Calculations on CaLaCu2As2 (P-3m1) with optB88-vdW yield a conventional cell volume (6 atoms) of 125.6 Å³.